Ba₃Ni₂O₅ (space group Cmme) was studied in r2SCAN+U, where its magnetic moment equals 0.00 μB/formula unit.
Within r²SCAN, WMo (space group Cmmm) is found to have a magnetic moment of 0.00 μB/formula unit.
RbNiRuCl₆ (space group P312) was studied in r2SCAN+U+rVV10, where its magnetic moment equals 0.00 μB/formula unit.
Within GGA-PBEsol, Mn₂Al₂Si (space group P3̄m1) (remark: another spin order may be lower) is found to have a magnetic moment of 3.28 μB/formula unit.
Within r2SCAN+rVV10, MnCuZnP₂ (space group Pnma) is found to have a magnetic moment of 4.1 μB/formula unit.
CoPdGe (space group P3m1) was studied in r²SCAN (remark: another spin order may be lower), where its magnetic moment equals 1.43 μB/formula unit.
half-Heusler CePdBi was studied in r2SCAN+rVV10, where its magnetic moment equals 0.00 μB/formula unit.
Co₃TlInO₈ (space group Cm) was studied in OFR2 (remark: another spin order may be lower), where its magnetic moment equals 0.99 μB/formula unit.